Computed values

Compound & Space group & System & Functional & Result \\
\hline
hexagonal Ba3Co(CN)3 & P63/m & T = 300 K & r2SCAN meta-GGA & third-order anharmonic force in classically sampled thermal configurations as a percent of the harmonic force 18 \\
cubic Na2MoO3(SeO3) & P213 & T = 300 K & r2SCAN meta-GGA & third-order anharmonic force in classically sampled thermal configurations as a percent of the harmonic force 15; percent of heat-carrying phonon scattering due to four-phonon processes 11; off-diagonal contribution to lattice thermal conductivity in percent 32 \\
Cs2NaMnF6 & C2/m & at 300 K & r2SCAN+U & third-order anharmonic force in classically sampled thermal configurations as a percent of the harmonic force 24; percent of heat-carrying phonon scattering due to four-phonon processes 12; off-diagonal contribution to lattice thermal conductivity in percent 23 \\
tetragonal CmTeCl & P4/nmm & T = 300 K & r2SCAN+rVV10 & third-order anharmonic force in classically sampled thermal configurations as a percent of the harmonic force 16; percent of heat-carrying phonon scattering due to four-phonon processes 7; off-diagonal contribution to lattice thermal conductivity in percent 4 \\
R-Nb2O5 & C2/m & T = 300 K & r2SCAN meta-GGA & third-order anharmonic force in classically sampled thermal configurations as a percent of the harmonic force 14; percent of heat-carrying phonon scattering due to four-phonon processes 9; off-diagonal contribution to lattice thermal conductivity in percent 4 \\
tetragonal FeHfSbO6 & P42nm & T = 600 K & r2SCAN+U & third-order anharmonic force in classically sampled thermal configurations as a percent of the harmonic force 19; percent of heat-carrying phonon scattering due to four-phonon processes 7; off-diagonal contribution to lattice thermal conductivity in percent 12 \\
orthorhombic Rb2SnO2 & P212121 & T = 300 K & r2SCAN meta-GGA & third-order anharmonic force in classically sampled thermal configurations as a percent of the harmonic force 25; percent of heat-carrying phonon scattering due to four-phonon processes 16; off-diagonal contribution to lattice thermal conductivity in percent 23 \\
monoclinic Sr6Sc2Al4O15 & C2 & T = 300 K & r2SCAN meta-GGA & third-order anharmonic force in classically sampled thermal configurations as a percent of the harmonic force 14; percent of heat-carrying phonon scattering due to four-phonon processes 13; off-diagonal contribution to lattice thermal conductivity in percent 32 \\
HfTi7N8 & Fm-3m & at 300 K & r2SCAN meta-GGA & third-order anharmonic force in classically sampled thermal configurations as a percent of the harmonic force 14; percent of heat-carrying phonon scattering due to four-phonon processes 11 \\
tetragonal EuBr2 & P4/n & T = 300 K & r2SCAN+rVV10 & third-order anharmonic force in classically sampled thermal configurations as a percent of the harmonic force 22; percent of heat-carrying phonon scattering due to four-phonon processes 11; off-diagonal contribution to lattice thermal conductivity in percent 44 \\
orthorhombic Nd3GaO6 & Cmc21 & T = 600 K & r2SCAN meta-GGA & third-order anharmonic force in classically sampled thermal configurations as a percent of the harmonic force 24; percent of heat-carrying phonon scattering due to four-phonon processes 9; off-diagonal contribution to lattice thermal conductivity in percent 21 \\
PrMnGeO5 & P-1 & at 300 K & r2SCAN+U & third-order anharmonic force in classically sampled thermal configurations as a percent of the harmonic force 15; percent of heat-carrying phonon scattering due to four-phonon processes 5; off-diagonal contribution to lattice thermal conductivity in percent 7 \\
LaMo3(BO3)4 & R32 & at 600 K & r2SCAN+U & third-order anharmonic force in classically sampled thermal configurations as a percent of the harmonic force 19; percent of heat-carrying phonon scattering due to four-phonon processes 39; off-diagonal contribution to lattice thermal conductivity in percent 38 \\
rhombohedral Rb2Sn(IO3)6 & R-3 & T = 300 K & r2SCAN meta-GGA & third-order anharmonic force in classically sampled thermal configurations as a percent of the harmonic force 16; percent of heat-carrying phonon scattering due to four-phonon processes 10; off-diagonal contribution to lattice thermal conductivity in percent 25 \\
orthorhombic Ca5Sn2P6 & Pbam & T = 600 K & r2SCAN meta-GGA & third-order anharmonic force in classically sampled thermal configurations as a percent of the harmonic force 27; percent of heat-carrying phonon scattering due to four-phonon processes 12; off-diagonal contribution to lattice thermal conductivity in percent 25 \\
Bi2W3O10(TeO3)2 & C2/c & at 300 K & r2SCAN meta-GGA & third-order anharmonic force in classically sampled thermal configurations as a percent of the harmonic force 14; percent of heat-carrying phonon scattering due to four-phonon processes 13; off-diagonal contribution to lattice thermal conductivity in percent 43 \\
rhombohedral KYTe2 & R-3m & T = 300 K & r2SCAN+rVV10 & third-order anharmonic force in classically sampled thermal configurations as a percent of the harmonic force 22; percent of heat-carrying phonon scattering due to four-phonon processes 11; off-diagonal contribution to lattice thermal conductivity in percent 2 \\
monoclinic BiInO4 & P2/c & T = 300 K & r2SCAN meta-GGA & third-order anharmonic force in classically sampled thermal configurations as a percent of the harmonic force 15; percent of heat-carrying phonon scattering due to four-phonon processes 4; off-diagonal contribution to lattice thermal conductivity in percent 2 \\
orthorhombic SrSnS3 & Cmcm & T = 600 K & r2SCAN meta-GGA & third-order anharmonic force in classically sampled thermal configurations as a percent of the harmonic force 26; percent of heat-carrying phonon scattering due to four-phonon processes 11; off-diagonal contribution to lattice thermal conductivity in percent 13 \\
cubic Ba2FeUO6 & Fm-3m & T = 600 K & r2SCAN+U & third-order anharmonic force in classically sampled thermal configurations as a percent of the harmonic force 19; percent of heat-carrying phonon scattering due to four-phonon processes 21; off-diagonal contribution to lattice thermal conductivity in percent 20 \\
NASICON-type TlTi2(PO4)3 & - & T = 300 K & r2SCAN meta-GGA & third-order anharmonic force in classically sampled thermal configurations as a percent of the harmonic force 13 \\
trigonal MgTa2O6 & P321 & T = 600 K & r2SCAN meta-GGA & third-order anharmonic force in classically sampled thermal configurations as a percent of the harmonic force 20; percent of heat-carrying phonon scattering due to four-phonon processes 8; off-diagonal contribution to lattice thermal conductivity in percent 24 \\
half-Heusler HfRhSb & F-43m & at 300 K & r2SCAN meta-GGA & third-order anharmonic force in classically sampled thermal configurations as a percent of the harmonic force 13; percent of heat-carrying phonon scattering due to four-phonon processes 4; off-diagonal contribution to lattice thermal conductivity in percent 0.00 \\
orthorhombic SrGa4S7 & Pmn21 & T = 300 K & r2SCAN meta-GGA & third-order anharmonic force in classically sampled thermal configurations as a percent of the harmonic force 18; percent of heat-carrying phonon scattering due to four-phonon processes 15; off-diagonal contribution to lattice thermal conductivity in percent 18 \\
beta-Ge3N4 & P63/m & at 600 K & r2SCAN meta-GGA & third-order anharmonic force in classically sampled thermal configurations as a percent of the harmonic force 18; percent of heat-carrying phonon scattering due to four-phonon processes 14; off-diagonal contribution to lattice thermal conductivity in percent 1 \\
orthorhombic CaScGaS4 & Imma & T = 300 K & r2SCAN meta-GGA & third-order anharmonic force in classically sampled thermal configurations as a percent of the harmonic force 20; percent of heat-carrying phonon scattering due to four-phonon processes 5; off-diagonal contribution to lattice thermal conductivity in percent 4 \\
cubic ZrIrBi & F-43m & T = 300 K & r2SCAN meta-GGA & third-order anharmonic force in classically sampled thermal configurations as a percent of the harmonic force 13; percent of heat-carrying phonon scattering due to four-phonon processes 4; off-diagonal contribution to lattice thermal conductivity in percent 0.00 \\
W5Ge3 & I4/mcm & at 300 K & r2SCAN meta-GGA & third-order anharmonic force in classically sampled thermal configurations as a percent of the harmonic force 13; percent of heat-carrying phonon scattering due to four-phonon processes 6; off-diagonal contribution to lattice thermal conductivity in percent 6 \\
SrPd(SeO3)2 & C2/c & at 600 K & r2SCAN meta-GGA & third-order anharmonic force in classically sampled thermal configurations as a percent of the harmonic force 24; percent of heat-carrying phonon scattering due to four-phonon processes 25; off-diagonal contribution to lattice thermal conductivity in percent 30 \\
tetragonal Cu2BeSnTe4 & I-4 & T = 300 K & r2SCAN+rVV10 & third-order anharmonic force in classically sampled thermal configurations as a percent of the harmonic force 21; percent of heat-carrying phonon scattering due to four-phonon processes 14; off-diagonal contribution to lattice thermal conductivity in percent 1 \\
rhombohedral MnIrS3 & R-3 & T = 300 K & r2SCAN meta-GGA & third-order anharmonic force in classically sampled thermal configurations as a percent of the harmonic force 16; percent of heat-carrying phonon scattering due to four-phonon processes 4; off-diagonal contribution to lattice thermal conductivity in percent 2 \\
SrBe3O4 & P-62c & at 300 K & r2SCAN meta-GGA & third-order anharmonic force in classically sampled thermal configurations as a percent of the harmonic force 13; percent of heat-carrying phonon scattering due to four-phonon processes 7; off-diagonal contribution to lattice thermal conductivity in percent 5 \\